DFT results

[hybrid DFT (HSE06)] hexagonal RbScO2 [P63/mmc]: calculated bandgap = 5.1 eV
[DFT (r2SCAN)] orthorhombic LiGaSiO4 [Pna21], (110)-oriented surface, outermost layer Li, subsurface O and LiO: E_SS − E_V (filled surface states) = 1.76 eV, E_CBM − E_SS (lowest unoccupied surface state) = 0.33 eV, directionally averaged tensile surface stress = -0.3 N/m
[r²SCAN+rVV10] monoclinic RhBr3 [C2/m]: volume per atom = 26 Å³/atom
[DFT (r2SCAN)] Mo2S3Te, sheet: effective mass of electrons = 0.54 m_e